First-principles data

| Formula | Symmetry | Case | Theory | Remark | Result | measured |
|---|---|---|---|---|---|---|
| orthorhombic HCl | - | pressurized to 1 GPa | rVV10 | - | lowest q = 0 optical phonon frequency ν_opt (minus sign if imaginary) 78.69 1/cm | - |
| ZnS | P63mc | - | PBEsol | - | lowest q = 0 optical phonon frequency ν_opt (minus sign if imaginary) 17.59 1/cm; mean electronic dielectric constant ε_∞ 6.088; long-wavelength index of refraction (isotropic average) 2.467; Δn (n_e − n_o) 0.002 | ZnS (phase not stated): electronic permittivity = 5.13 (square of refractive index), refractive index = 2.4 (at 532 nm); ZnS (wurtzite, P63mc): size of the birefringence = 0.02 |
| Ag5Al4 | Immm | - | EAM (force field) | - | lowest q = 0 optical phonon frequency ν_opt (minus sign if imaginary) 88.20 1/cm | - |
| B20 RuSi | - | +1% uniaxial deformation along [110] | r²SCAN | - | lowest q = 0 optical phonon frequency ν_opt (minus sign if imaginary) 165.2 1/cm | - |
| Hf2RuPd | Fm-3m | - | PBEsol | - | lowest q = 0 optical phonon frequency ν_opt (minus sign if imaginary) 115.4 1/cm; electronic mean free path ℓ at 300 K 3.985 nm | - |
| CuZnHgBS4 | I-4 | - | LDA | - | lowest q = 0 optical phonon frequency ν_opt (minus sign if imaginary) 50.38 1/cm | - |
| CaZnP | C2/m | +3% uniaxial strain along [010] | PET-MAD-S 1.6+D3(BJ) (machine-learned potential) | - | lowest q = 0 optical phonon frequency ν_opt (minus sign if imaginary) 107.0 1/cm | - |
| SnO2 | Pbca | (001) biaxial strain, ε = +1.5% | CAM-B3LYP | doubtful: this method may have relaxed the cell to another structure than the given one | lowest q = 0 optical phonon frequency ν_opt (minus sign if imaginary) 65.35 1/cm | - |
| CrSiTe3 | R-3 | - | PET-OMat-S+D3(BJ) (machine-learned potential) | - | lowest q = 0 optical phonon frequency ν_opt (minus sign if imaginary) 82.48 1/cm | - |
| CaLa2Al2 | Cmmm | - | PBEsol | - | lowest q = 0 optical phonon frequency ν_opt (minus sign if imaginary) 77.86 1/cm; EPC constant λ 0.583; electronic mean free path ℓ at 300 K 2.369 nm | - |
| Pt5Cd | C2/m | - | MACE-MPA-0 (machine-learned potential) | - | lowest q = 0 optical phonon frequency ν_opt (minus sign if imaginary) 67.87 1/cm | - |
| ZrS3 | P21/m | -2% uniaxial strain along [100] | rVV10 | - | lowest q = 0 optical phonon frequency ν_opt (minus sign if imaginary) 76.30 1/cm | - |
| HgZn3S4 | Cm | pressurized to 1.5 GPa | MACE-MPA-0 (machine-learned potential) | - | lowest q = 0 optical phonon frequency ν_opt (minus sign if imaginary) 36.02 1/cm | - |
| NbCo2Zn | Fm-3m | +2.4% biaxial strain in the (001) plane | N12 | - | lowest q = 0 optical phonon frequency ν_opt (minus sign if imaginary) 188.3 1/cm | - |
| MgNiO2 | I41/amd | (001) plane strained biaxially by +2%, remaining dimensions unchanged | MACE-MPA-0 (machine-learned potential) | not the ground state | lowest q = 0 optical phonon frequency ν_opt (minus sign if imaginary) 169.8 1/cm | - |
| La2Pd2O3N | Fmmm | - | MACE-MPA-0 (machine-learned potential) | - | lowest q = 0 optical phonon frequency ν_opt (minus sign if imaginary) -222.3 1/cm | - |